An interstitial H atom in HgZn2Se3 in No. 9 (under the most favorable growth conditions for the defect) was studied in r2SCAN+rVV10 with HSE06 band edges, where its formation energy with Fermi level at valence band top (charge +1) equals 0.63 eV, its formation energy with Fermi level at valence band top (charge 0) equals 2.06 eV and its formation energy with Fermi level at valence band top (charge -1) equals 3.75 eV.

Within r2SCAN+rVV10 with HSE06 band edges, an As monovacancy in luzonite-type In3GaAs4 in No. 215 (under the most favorable growth conditions for the defect) is found to have a formation energy with Fermi level at valence band top (charge +3) of 1.94 eV, a formation energy with Fermi level at valence band top (charge +2) of 2.01 eV, a formation energy with Fermi level at valence band top (charge +1) of 1.60 eV, a formation energy with Fermi level at valence band top (charge 0) of 2.18 eV and a formation energy with Fermi level at valence band top (charge -1) of 2.87 eV.

Within r2SCAN+rVV10 with HSE06 band edges, a Se self-interstitial in As2Se3 in No. 12 (under the most favorable growth conditions for the defect) (remark: further charges may be stable) is found to have a formation energy with Fermi level at valence band top (charge +2) of 1.35 eV, a formation energy with Fermi level at valence band top (charge +1) of 1.41 eV and a formation energy with Fermi level at valence band top (charge 0) of 1.54 eV.

Within r2SCAN with HSE06 band edges, a Si-on-vanadium substitution in Mg2VN3 in No. 36 (under the most favorable growth conditions for the defect) (remark: further charges may be stable) is found to have a formation energy with Fermi level at valence band top (charge 0) of 1.65 eV and a formation energy with Fermi level at valence band top (charge -1) of 2.52 eV.

A Cl-on-O substitution in YScO2(O2) in No. 8 (Wyckoff 2a, (x, y, z) = (0.78, 0, 0.66), μi fixed by the compound's decomposition products) was studied in r2SCAN with HSE06 band edges, where its formation energy with Fermi level at valence band top (charge +1) equals 1.62 eV, its formation energy with Fermi level at valence band top (charge 0) equals 4.07 eV and its formation energy with Fermi level at valence band top (charge -1) equals 6.16 eV.

Within r2SCAN with HSE06 band edges, a S-on-O substitution in AgPtO2 in No. 10 (2n position, fractional coordinates 0.41, 0.5, 0.77, decomposition products as chemical reservoirs) is found to have a formation energy with Fermi level at valence band top (charge 0) of 3.50 eV.

Within r2SCAN with HSE06 band edges, a Sr self-interstitial in SrTiO3 in No. 167 (under the most favorable growth conditions for the defect) (remark: By its imaginary polar vibration the perfect crystal would distort at 0 K, and these numbers are for the undistorted form) is found to have a formation energy with Fermi level at valence band top (charge +2) of 0.06 eV, a formation energy with Fermi level at valence band top (charge +1) of 3.46 eV and a formation energy with Fermi level at valence band top (charge 0) of 6.86 eV.

Cl on O's site in CaWO4 in I41/a (in the growth that favours it most) was studied in r2SCAN with HSE06 band edges (remark: further charges may be stable), where its formation energy with Fermi level at valence band top (charge +1) equals -1.37 eV and its formation energy with Fermi level at valence band top (charge 0) equals 2.41 eV.

A F-on-Se substitution in Hg4BeSe5 in No. 82 (8g position, fractional coordinates 0.08, 0.82, 0.79, growth environment where the defect forms most readily) was studied in r2SCAN+rVV10 with HSE06 band edges, where its formation energy with Fermi level at valence band top (charge +1) equals 0.80 eV, its formation energy with Fermi level at valence band top (charge 0) equals 1.41 eV and its formation energy with Fermi level at valence band top (charge -1) equals 2.46 eV.

A Pb self-interstitial in antiferroelectric PbZrO3 (under the most favorable growth conditions for the defect) was studied in r2SCAN with HSE06 band edges, where its formation energy with Fermi level at valence band top (charge -3) equals 15.80 eV and its formation energy with Fermi level at valence band top (charge -4) equals 18.98 eV.

Tm on Li's site in LiAl(NH2)4 in P21/c (in equilibrium with the phases into which the crystal would decompose) was studied in r2SCAN+rVV10 with HSE06 band edges (remark: further charges may be stable), where its formation energy with Fermi level at valence band top (charge +2) equals -3.44 eV, its formation energy with Fermi level at valence band top (charge +1) equals -0.12 eV and its formation energy with Fermi level at valence band top (charge 0) equals 4.60 eV.

Within r2SCAN with HSE06 band edges, an interstitial H atom in Hf2RuPdBi2 in No. 122 (under the most favorable growth conditions for the defect) is found to have a formation energy with Fermi level at valence band top (charge +1) of 0.73 eV, a formation energy with Fermi level at valence band top (charge 0) of 1.28 eV and a formation energy with Fermi level at valence band top (charge -1) of 2.06 eV.

An Y-on-Sr substitution in SrC2O2N2 in No. 161 (atomic chemical potentials pinned by the products of host decomposition) was studied in r2SCAN with HSE06 band edges, where its formation energy with Fermi level at valence band top (charge +1) equals -1.90 eV and its formation energy with Fermi level at valence band top (charge -1) equals 6.62 eV.

An O-on-N substitution in YWN3 in No. 15 (at (0.13, 0.24, 0.15), Wyckoff 8f, defect E_form minimized over allowed chemical potentials) was studied in r2SCAN with HSE06 band edges (remark: further charges may be stable), where its formation energy with Fermi level at valence band top (charge +1) equals -1.44 eV and its formation energy with Fermi level at valence band top (charge 0) equals 1.30 eV.

Within r2SCAN with HSE06 band edges, Sn on In's site in Ag2ZnIn2S5 in Cm (site 2a at 0.6 0 0.61, in the growth that favours it most) (remark: further charges may be stable) is found to have a formation energy with Fermi level at valence band top (charge +1) of -0.42 eV and a formation energy with Fermi level at valence band top (charge -1) of 2.37 eV.

Within r2SCAN+rVV10 with HSE06 band edges, a Mg-on-In substitution in AgZn2InTe4 in No. 121 (under the most favorable growth conditions for the defect) is found to have a formation energy with Fermi level at valence band top (charge +1) of 1.55 eV, a formation energy with Fermi level at valence band top (charge 0) of 0.83 eV and a formation energy with Fermi level at valence band top (charge -1) of 0.89 eV.

A S-on-Se antisite in MgCd2Se2S in No. 36 (under the most favorable growth conditions for the defect) was studied in r2SCAN+rVV10 with HSE06 band edges, where its formation energy with Fermi level at valence band top (charge 0) equals 0.00 eV.

An Al-on-Mg substitution in BaMg5Bi4 in No. 164 (Wyckoff 2d, x = 1/3, y = 2/3, z = 0.2, chemical potentials most favourable to this defect) was studied in r2SCAN+rVV10 with HSE06 band edges, where its formation energy with Fermi level at valence band top (charge +1) equals 0.07 eV and its formation energy with Fermi level at valence band top (charge 0) equals 0.66 eV.

Ga vacancy in Cu3Ga3Te4Se2 in C2 (site 4c at 0.21 0.99 0.47, in the growth that favours it most) was studied in r2SCAN+rVV10 with HSE06 band edges (remark: further charges may be stable), where its formation energy with Fermi level at valence band top (charge -2) equals 2.53 eV and its formation energy with Fermi level at valence band top (charge -3) equals 3.04 eV.

A Ta-on-Ag antisite in AgTaS3 in No. 63 (under the most favorable growth conditions for the defect) was studied in r2SCAN with HSE06 band edges (remark: further charges may be stable), where its formation energy with Fermi level at valence band top (charge +3) equals 4.01 eV, its formation energy with Fermi level at valence band top (charge +2) equals 3.62 eV and its formation energy with Fermi level at valence band top (charge +1) equals 3.68 eV.

A Bi monovacancy in Bi2AsS2 in No. 12 (4i, frac. coords. 0.27 0 0.83, growth conditions minimizing the defect's E_form) was studied in r2SCAN+rVV10 with HSE06 band edges (remark: further charges may be stable), where its formation energy with Fermi level at valence band top (charge +1) equals 1.35 eV, its formation energy with Fermi level at valence band top (charge 0) equals 1.78 eV, its formation energy with Fermi level at valence band top (charge -1) equals 2.29 eV and its formation energy with Fermi level at valence band top (charge -3) equals 2.96 eV.

Within r2SCAN with HSE06 band edges, a F-on-O substitution in GeSi3O8 in No. 154 (6c site (0.06, 0.85, 0.56), most favorable growth conditions for this defect) (remark: further charges may be stable) is found to have a formation energy with Fermi level at valence band top (charge +1) of -2.19 eV, a formation energy with Fermi level at valence band top (charge 0) of 2.06 eV and a formation energy with Fermi level at valence band top (charge -1) of 6.27 eV.

Sr on Ag's site in AgCuIn2S4 in I-42m (in the growth that favours it most) was studied in r2SCAN with HSE06 band edges, where its formation energy with Fermi level at valence band top (charge +1) equals 0.65 eV and its formation energy with Fermi level at valence band top (charge 0) equals 1.72 eV.

A C-on-O substitution in A-type Y2O3 in No. 164 (1a (0, 0, 0), allowed μi giving the lowest defect ΔHf) was studied in r2SCAN with HSE06 band edges (remark: further charges may be stable), where its formation energy with Fermi level at valence band top (charge -2) equals 9.24 eV.